DFT results

Q: What does WC give for rhombohedral calcium cadmium bromide CaCdBr2 in R-3m?
A: The unit cell volume (hexagonal axes, 12 atoms) is 448.8 Å³ and the volume per atom is 37.40 Å³.

Task: estimate the DFT-PBE result for cubic OS3Sr4 in Pm-3m.
Answer: unit cell volume 206.0 Å³ and number of atoms in the cell 8

Q: What does Stillinger-Weber (force field) give for cubic SSe3Zn4 in P-43m?
A: The unit cell volume is 176.7 Å³ and the number of formula units Z is 1.

Q: What does PBE+D3(BJ) give for monoclinic vanadium platinum telluride VPtTe4 in P2/m?
A: The unit cell volume is 148.2 Å³, the number of formula units Z is 1 and the volume per atom is 24.70 Å³.

Q: What does hybrid DFT (HSE06) give for orthorhombic cobalt magnesium silicide Co2MgSi in Immm?
A: The unit cell volume (Z = 2) is 88.47 Å³ and the volume per atom is 11.06 Å³.

Q: What does DFT-PBEsol give for cubic palladium tantalum fluoride PdTaF6 in Fm-3m?
A: The unit cell volume is 623.5 Å³ and the number of formula units Z is 4.

Q: What does DFT (r2SCAN) give for hexagonal scandium platinum telluride Sc6PtTe2 in P-62m?
A: The unit cell volume (Z = 1) is 200.0 Å³.

Q: What does DFT (r2SCAN) give for orthorhombic yttrium titanium ruthenium oxide YTiRuO6 in Pna21?
A: The unit cell volume is 409.7 Å³ and the number of atoms in the cell is 36.

Q: What does PET-OMAD-S (machine-learned potential) give for tetragonal SrSc4Ga5 intermetallic in P4/mmm?
A: The unit cell volume (10 atoms) is 197.2 Å³.

Q: What does hybrid DFT (HSE06) give for orthorhombic AgAs2Ga3S2 in Pmc21?
A: The unit cell volume is 359.4 Å³, the number of atoms in the cell is 16 and the volume per atom is 22.46 Å³.

Q: What does PET-OMAD-S (machine-learned potential) give for orthorhombic GePt?
A: The unit cell volume is 129.1 Å³ and the number of atoms in the cell is 8.

Task: estimate the DFT (r2SCAN) result for tetragonal HfPt7 intermetallic in I4/mmm.
Answer: unit cell volume (Z = 2) 251.7 Å³

Q: What does r²SCAN+rVV10 give for triclinic AuH2NaS2 in P-1?
A: The unit cell volume (6 atoms) is 111.7 Å³ and the volume per atom is 18.62 Å³.

Q: What does DFT-PBEsol give for CaAg2Se2 in P-3m1?
A: The unit cell volume is 110.8 Å³ and the number of formula units Z is 1.

Task: estimate the AM05 result for cubic lithium zinc germanide Li2ZnGe in F-43m.
Answer: unit cell volume (Z = 4) 224.6 Å³ and volume per atom 14.04 Å³

Task: estimate the DFT (r2SCAN) result for orthorhombic Y3Ag2 intermetallic in Pbam.
Answer: unit cell volume 263.4 Å³ and number of atoms in the cell 10

Q: What does MACE-MPA-0+D3(BJ) (machine-learned potential) give for ZrNBr in Pmmn?
A: The unit cell volume (Z = 2) is 126.7 Å³.

Q: What does DFT (r2SCAN) give for CsCl-type IrGa in Pm-3m?
A: The unit cell volume is 27.72 Å³ and the number of atoms in the cell is 2.

Task: estimate the TM result for orthorhombic Al2GaIn3P3Sb3 in Pmm2.
Answer: unit cell volume (12 atoms) 319.3 Å³

Q: What does PBE+U give for orthorhombic calcium gadolinium gold silicide CaGd2Au7Si4 in Pnnm?
A: The unit cell volume is 543.5 Å³ and the number of formula units Z is 2.

Q: What does SevenNet-l3i5 (machine-learned potential) give for trigonal magnesium mercury oxide MgHgO2 in P3m1?
A: The unit cell volume (4 atoms) is 61.07 Å³ and the volume per atom is 15.27 Å³.

Task: estimate the PET-OMat-S (machine-learned potential) result for In3Ga2P3Sb2 in Cm.
Answer: unit cell volume (20 atoms) 551.6 Å³

Task: estimate the DFT-PBE result for VCoSi in Pnma.
Answer: unit cell volume 143.8 Å³ and number of atoms in the cell 12

Q: What does MACE-MPA-0 (machine-learned potential) give for Fe2CoGe in F-43m?
A: The unit cell volume (Z = 4) is 189.5 Å³.

Q: What does DFT-PBEsol give for orthorhombic ZrTl2Ga intermetallic in Fmmm?
A: The unit cell volume is 340.4 Å³ and the number of formula units Z is 4.

Task: estimate the r²SCAN+rVV10 result for rhombohedral magnesium tungsten nitride MgWN2 in R-3m.
Answer: unit cell volume (hexagonal axes, Z = 3) 117.4 Å³

Q: What does r²SCAN+rVV10 give for tetragonal CaNNiP in P4/nmm?
A: The unit cell volume is 106.6 Å³ and the number of formula units Z is 2.

Q: What does PET-OMat-S (machine-learned potential) give for rhombohedral titanium chromium carbide TiCrC2 in R-3m?
A: The unit cell volume (hexagonal axes) is 111.5 Å³ and the number of atoms in the cell is 12.

Task: estimate the rev-vdW-DF2 result for orthorhombic niobium selenide NbSe3 in Cmcm.
Answer: unit cell volume (16 atoms) 343.0 Å³

Q: What does optPBE-vdW give for tetragonal TaTiNbMo5 intermetallic in I4mm?
A: The unit cell volume (Z = 2) is 262.6 Å³.

Q: What does DFT (r2SCAN) give for tetragonal LaPtAuCd2 intermetallic in I4mm?
A: The unit cell volume is 227.3 Å³ and the number of formula units Z is 2.

Task: estimate the DFT-PBEsol result for trigonal TiCuAl4 intermetallic in P3m1.
Answer: unit cell volume (Z = 1) 92.10 Å³ and volume per atom 15.35 Å³